Calculated properties

Q: What does HSE06 give for In incorporated on the Si site in amorphous Si0.4N0.4O0.2 (averaged over sites) (remark: this method missed its lab check in oxides; a learned potential made the glass; only 3 of 6 sites gave a value)?
A: The vertical level position in the gap measured from EV, charge change -2 to -1 is 2.31 eV and the vertical charge transition level below the CBM, charge -2 to -1 is 2.27 eV.

Q: What does r2SCAN+U with independent particles and r2SCAN+U's gap, where absorption reaches 1 per μm give for ScVO3 in Ibca (remark: by direct transitions alone, 0.26 eV above the indirect gap)?
A: The absorption onset (α = 1 μm⁻¹) is 1.32 eV.

Task: estimate the r2SCAN result for Zr3TiFe8 in R3m.
Answer: elastic stiffness constant C11 258 GPa, elastic stiffness constant C12 81.9 GPa, elastic stiffness constant C13 74.2 GPa, elastic stiffness constant C33 267 GPa, elastic stiffness constant C44 79.4 GPa and elastic stiffness constant C14 -11.5 GPa

Task: estimate the r2SCAN result for Sr2MgRuO6 in R-3, #148.
Answer: Ru local moment 1.07 μ_B and O local moment 0.07 μ_B